PET-MAD, harmonic, at constant volume, on a structure that the potential relaxed and DFT didn't gives BaAgC in C2/m a harmonic heat capacity at 298 K by a learned potential of 59.7 J/(mol K).
PET-OMat, harmonic, at constant volume, on a structure that the potential relaxed and DFT didn't gives YCrNbO₆ in Pc, monoclinic a harmonic heat capacity at 298 K by a learned potential of 171.9 J/(mol K).
PET-OMat, harmonic, at constant volume, on a structure that the potential relaxed and DFT didn't predicts that SmAgUO₅ in P2₁/c, monoclinic has a harmonic heat capacity at 298 K by a learned potential of 168.0 J/(mol K).
a learned potential, harmonic, at constant volume, on a structure that the potential relaxed and DFT didn't predicts that HgZnGeS₄ in I4̄, tetragonal has a harmonic heat capacity at 298 K by a learned potential of 156.1 J/(mol K).